First-principles data

| Formula | Symmetry | Method | Result |
|---|---|---|---|
| Zr4Si5Se3 | P4mm | PBEsol | M_tot per f.u. 0.00 Bohr magnetons |
| Pd3Rb2S4 | Fddd | HSE06 | net moment per formula unit 0.00 μB |